Bi2GeO5 (Cmc21), fluorine substitutional on oxygen (FO), 8b site (0.1, 0.17, 0.41), under growth conditions most favorable to the defect / r2SCAN with HSE06 band edges / formation energy E_f of the defect with charge +1 for a Fermi level at the top of the valence band: -1.52 eV / formation energy E_f of the defect with charge -1 for a Fermi level at the top of the valence band: 4.17 eV
Mg3P2 (Ia-3), Si on P's site, site 8a at 0 0 0 / r2SCAN with HSE06 band edges / unpaired electron count at charge +3: 0.00 / unpaired electron count at charge +1: 2 / unpaired electron count at charge 0: 1 / unpaired electron count at charge -1: 0.00
CoPO4 (Pna21) / r2SCAN+U shifted to the HSE06 gap / refractive index extrapolated to infinite wavelength: 1.71 / ε_inf: 2.92 / real part of the complex refractive index at 589 nm: 1.79 / optical birefringence (λ → ∞): 0.095 / Δn at 589 nm: 0.129 / Vd: 9.2
ordered Hf0.5Zr0.5O2 (Pc), gallium-fluorine pair (GaHf–FO), ordered mixed crystal / PBE0 (remark: the host may rearrange around F_O–Ga_Hf(-2)) / complex binding energy (energy released on pairing) for F_O′ + Ga_Hf′ → (F_O-Ga_Hf)′′: 1.11 eV
PaBC (Cmcm) / DFT (r2SCAN) / theoretical density: 11.02 g/cm³ / decomposition energy (negative if stable): -60 meV per atom / crystal binding energy relative to isolated atoms: 7.44 eV/atom / total density of states (TDOS) at EF: 0.38 per eV per atom
Y2Rh4Ge3 (Cmce) / DFT (r2SCAN) / Y-site Vzz: 2.51 ×10²¹ V/m² / Y quadrupolar asymmetry parameter ηQ: 0.89
Ag2BaO2 (I41/amd) / TASK / calculated band gap: 2.72 eV
O6PtRb2Y2 (C2/m) / DFT (r2SCAN) / conduction-band density-of-states effective mass: 11 m₀ / effective density of states in the conduction band at 300 K: 8.7e+20 cm⁻³ / splitting between the lowest and second-lowest conduction bands: 0.00 eV / effective mass of holes: 6.6 m₀ / effective hole mass for density of states calculations: 9.9 m₀ / valence-band effective DOS at 300 K: 7.8e+20 cm⁻³
Ga2SrZn2 (I4/mmm) / DFT (r2SCAN) / average Bader charge of Sr: 1.36 e / average Bader charge of Zn: -0.40 e / average Bader charge of Ga: -0.28 e
La(111) coating on C49-structured TiSi2(111) / r2SCAN+rVV10 / interface distance d_int: 1.90 Å
K3Cu2RhCl9 (P-3m1) / DFT (r2SCAN) / spontaneous magnetization: 0.034 T / spin polarization ratio at the Fermi level: -100 %
phi-AgIn2 / DFT-PBEsol / mean density of states in a window of roughly ±0.4 eV centred on EF: 0.390 states/eV per atom
AlGa2Zn3 (P63/mmc) / DFT (r2SCAN) / n(Zn 3d) per atom summed over filled states: 10 / zinc 3d band centre (filled states only, Fermi level at zero): -7.86 eV / n(Ga 4s) per atom summed over filled states: 1.3 / gallium 4s band centre (filled states only, Fermi level at zero): -5.95 eV / n(Ga 4p) per atom summed over filled states: 2.4 / gallium 4p band centre (filled states only, Fermi level at zero): -4.61 eV
Li2V7Si4S16 (P1), gap: HSE06, wavelength: 589, thickness: 500 / r2SCAN+rVV10 with independent particles and HSE06's gap, where absorption reaches 1 per μm (remark: by direct transitions alone, 0.33 eV above the indirect gap) / optical absorption edge taken at α = 1 μm⁻¹: 2.90 eV
AlInTe4Zn (I-4), temperature: 600 K / r2SCAN+rVV10 / 50% thermal conductivity accumulation frequency: 30 cm^-1 / 90% thermal conductivity accumulation frequency: 58 cm^-1
BiC2SbSc4 (P-6m2) / DFT (r2SCAN) / ρλ product along the least favorable axis: 272 ×10⁻¹⁶ Ω m²